{"formula": "TaVPd2", "sg": "P4mm", "xc": "r2SCAN", "cell volume V (4 atoms) [Å³]": 61.53, "volume per atom [Å³]": 15.38}
{"formula": "Ga2Al3BSb4As2", "sg": "Cm", "xc": "r2SCAN", "cell volume V (Z = 2) [Å³]": 603.1, "volume per atom [Å³]": 25.13}
{"formula": "Fe12BP5", "sg": "P-62m", "xc": "r2SCAN", "cell volume V [Å³]": 191.9, "number of formula units Z": 1}
{"formula": "RaInO6I", "sg": "P312", "xc": "r2SCAN+D3(BJ)-ATM", "cell volume V [Å³]": 150.2, "number of formula units Z": 1}
{"formula": "WPbS2Se2", "sg": "P3m1", "xc": "r2SCAN+rVV10", "cell volume V [Å³]": 136.4, "number of formula units Z": 1}
{"formula": "Si5Ge4Sn", "sg": "Imm2", "xc": "PBEsol", "cell volume V [Å³]": 446.7, "number of formula units Z": 2}
{"formula": "Ca2Zn5Si", "sg": "Amm2", "xc": "r2SCAN", "cell volume V [Å³]": 295.4, "number of formula units Z": 2}
{"formula": "Pt2CuLi", "sg": "Fm-3m", "xc": "PBEsol", "cell volume V [Å³]": 205.5, "number of formula units Z": 4, "volume per atom [Å³]": 12.84}
{"formula": "Sr2PbNbO6", "sg": "P4/mmm", "xc": "rSCAN", "cell volume V (Z = 1) [Å³]": 149.2}
{"formula": "K3NbWO7", "sg": "Cmc21", "xc": "r2SCAN", "cell volume V (48 atoms) [Å³]": 682.1, "volume per atom [Å³]": 14.21}
{"formula": "InGa2AlAs3N", "sg": "Cm", "xc": "r2SCAN", "cell volume V (Z = 2) [Å³]": 330.4}
{"formula": "Co6Cu", "sg": "R-3m", "xc": "PBEsol", "cell volume V (hexagonal axes, 21 atoms) [Å³]": 221.2}
{"formula": "SrGa2Te4", "sg": "I4/m", "xc": "r2SCAN+rVV10", "cell volume V (14 atoms) [Å³]": 470.1}
{"formula": "NaAlH4", "sg": "P42/nmc", "xc": "AM05", "cell volume V (Z = 2) [Å³]": 167.5, "volume per atom [Å³]": 13.96}
{"formula": "Re3Pd", "sg": "P63/mmc", "xc": "r2SCAN", "cell volume V [Å³]": 116.5, "number of formula units Z": 2}
{"formula": "Gd2Co3Ga9", "sg": "Cmcm", "xc": "r2SCAN", "cell volume V [Å³]": 870.8, "number of formula units Z": 4}